Calculated properties

compound; space group; case; method; result
NaCl-type hafnium monocarbide; -; ε_biax = +2% in the (001) plane, all other strains zero; PET-OMAD-S (machine-learned potential); "strain energy per atom 17.02 meV atom⁻¹; mean in-plane stress (negative in compression) 10.84 GPa"
cubic indium(III) phosphide; F-43m, No. 216; +2% axial strain along [111] at fixed cross-section; Vashishta (force field); "strain energy per atom 3.759 meV atom⁻¹; stress along the uniaxial loading direction (positive for tension) 2.357 GPa"
α-gallium(III) nitride; -; (11-20)-plane biaxial strain: -1.5%; Tersoff (force field); "strain energy per atom 6.037 meV atom⁻¹; mean in-plane stress (negative in compression) -5.727 GPa"
HfZrCoP; P21/m; -0.75% uniaxial strain along [100]; PET-OMat-S (machine-learned potential); "strain energy per atom 0.545 meV atom⁻¹; stress along the uniaxial loading direction (positive for tension) -1.396 GPa"